Calculated properties

Q: What does HSE06 give for BeHg$_{4}$S$_{2}$Se$_{3}$ (No. 44)?
A: The computed bandgap energy is 0.36 eV.

Q: What does r²SCAN give for B$_{2}$BaH$_{11}$N (No. 62)?
A: The formation energy relative to the convex hull is 0.0 meV/atom, the cohesion energy is 3.44 eV per atom and the theoretical density is 2.09 g/cc.

Task: estimate the r²SCAN result for Hf$_{5}$In$_{6}$Zr (No. 71).
Answer: computed bandgap energy 0.00 eV

Q: What does PBEsol give for As$_{2}$Cd (No. 98) (-3% biaxial strain in the (110) plane)?
A: The mean atomic volume is 23.7 A^3/atom.

Q: What does r²SCAN give for Au$_{8}$F$_{6}$Se (No. 148)?
A: The electronic DOS in a window of about ±0.4 eV centered on the Fermi energy is 0.288 states/eV per atom.

Task: estimate the r2SCAN+rVV10 result for AcSb$_{2}$Te$_{6}$Tl$_{3}$ (No. 12).
Answer: Sb 5s electron count per atom (filled states) 1.9, centre of gravity of the occupied Sb 5s states with respect to the top of the valence band -8.55 eV, Sb 5p electron count per atom (filled states) 2.6, Te 5s electron count per atom (filled states) 1.8, centre of gravity of the occupied Te 5s states with respect to the top of the valence band -10.65 eV and Te 5p electron count per atom (filled states) 4.4

Task: estimate the PBEsol result for Mg2Cd3Se5 (I-4m2) (remark: doubtful).
Answer: static dielectric constant κ 9.3

Q: What does r²SCAN give for InPd$_{2}$Zr$_{2}$ (No. 127)?
A: The worst-axis ρ$_{0λ}$ is 32.8 ×10⁻¹⁶ Ω m².